r2SCAN+rVV10 with HSE06 band edges run on cubic MgO (100)/cubic CdO (100) finished: valence offset (film less substrate) = -0.633 eV, conduction offset (film less substrate) = 5.18 eV
r2SCAN+rVV10 with HSE06 band edges run on cubic Ca2Ta2O7 (100)/rhombohedral BaGeF6 (10-10) finished: valence offset (film less substrate) = 5.44 eV, conduction offset (film less substrate) = 0.60 eV